First-principles data

When FeMnSn in Cmcm is calculated with r²SCAN, the DOS at E_F with SOC is 0.46 per eV per atom.
We ran r2SCAN+rVV10 on SrSn2Te4 in Cmcm and found that its DOS at E_F with SOC is 0.05 per eV per atom.
We ran r2SCAN+rVV10 on FeITh in P-3m1 and found that its DOS at E_F with SOC is 0.45 per eV per atom.
We ran r²SCAN on La2RhPt6B in R-3m and found that its DOS at E_F with SOC is 0.62 per eV per atom and its binding energy per atom relative to free atoms (SOC included) is 5.80 eV atom⁻¹.
We ran r²SCAN on V3WIr4 in Pmmm and found that its DOS at E_F with SOC is 0.90 per eV per atom and its binding energy per atom relative to free atoms (SOC included) is 6.36 eV atom⁻¹.
When Ge₂PtRh in Pmc2₁ is calculated with r²SCAN, the DOS at E_F with SOC is 0.16 per eV per atom.
When PSb in C2/m is calculated with r2SCAN+rVV10, the DOS at E_F with SOC is 0.23 per eV per atom.
We ran r²SCAN on Sn₂TaTi₅ in I4/mmm and found that its DOS at E_F with SOC is 0.75 per eV per atom.
When CuO₅OsTl in C2/c is calculated with r2SCAN+U, the DOS at E_F with SOC is 0.13 per eV per atom.
We ran r2SCAN+rVV10 on InCr3VTe8 in R3m and found that its DOS at E_F with SOC is 0.21 per eV per atom.
We ran r²SCAN on BaCePt2As2 in P-3m1 and found that its DOS at E_F with SOC is 0.85 per eV per atom.
We ran r²SCAN on Ni6SnAs in P4/mmm and found that its DOS at E_F with SOC is 0.51 per eV per atom.
When GeLa₆P₂Te₃ in C2/m is calculated with r2SCAN+rVV10, the DOS at E_F with SOC is 0.40 per eV per atom.
We ran r²SCAN on ScHf2Ag in Pmma and found that its DOS at E_F with SOC is 0.70 per eV per atom.
When Co₂IrTi in P4/mmm is calculated with r²SCAN, the DOS at E_F with SOC is 0.67 per eV per atom and the binding energy per atom relative to free atoms (SOC included) is 5.47 eV atom⁻¹.
When Ce₃NiPb₂Pt₂Sn in Amm2 is calculated with r²SCAN, the DOS at E_F with SOC is 0.55 per eV per atom.
We ran r²SCAN on Ir2Pd3 in R-3m and found that its DOS at E_F with SOC is 1.26 per eV per atom.
We ran r²SCAN on Nb₂V₅W₄ in P-1 and found that its DOS at E_F with SOC is 1.01 per eV per atom and its binding energy per atom relative to free atoms (SOC included) is 6.03 eV atom⁻¹.
When AgCu₂Hf in Fm-3m is calculated with r²SCAN, the DOS at E_F with SOC is 0.54 per eV per atom.
We ran r²SCAN on Ge₆Ir₇Tm₄ in Im-3m and found that its DOS at E_F with SOC is 0.32 per eV per atom.
We ran r²SCAN on O₆TaYb₃ in C2/m and found that its DOS at E_F with SOC is 1.62 per eV per atom.
We ran r²SCAN on Bi₂In₃Mg₈ in Cmmm and found that its DOS at E_F with SOC is 0.32 per eV per atom.
We ran r²SCAN on Co₈Hf₃Mg in P3m1 and found that its DOS at E_F with SOC is 1.02 per eV per atom and its binding energy per atom relative to free atoms (SOC included) is 4.95 eV atom⁻¹.
We ran r²SCAN on Ag₂In₃PtY₃ in P-62m and found that its DOS at E_F with SOC is 0.52 per eV per atom.
When La5AlSn2 in I4/mcm is calculated with r²SCAN, the DOS at E_F with SOC is 0.74 per eV per atom.
When C₃Ge₃Sc₄W₂ in C2/c is calculated with r²SCAN, the DOS at E_F with SOC is 0.28 per eV per atom.
We ran r²SCAN on In₅Mg₄Sn in P4/mmm and found that its DOS at E_F with SOC is 0.43 per eV per atom.
When Ba₂BiGe₃Pt₄ in P-4m2 is calculated with r²SCAN, the DOS at E_F with SOC is 0.47 per eV per atom.
When IrNbPdTa in Pmmm is calculated with r²SCAN, the DOS at E_F with SOC is 0.70 per eV per atom.
We ran r²SCAN on Ir₃RhSb₄Sr₂ in P-4m2 and found that its DOS at E_F with SOC is 0.43 per eV per atom.
We ran r²SCAN on Ce2NpTaN6 in P21/c and found that its DOS at E_F with SOC is 0.67 per eV per atom.
We ran r²SCAN on Pd₄Sc₂Sn₃ in P-3m1 and found that its DOS at E_F with SOC is 0.44 per eV per atom.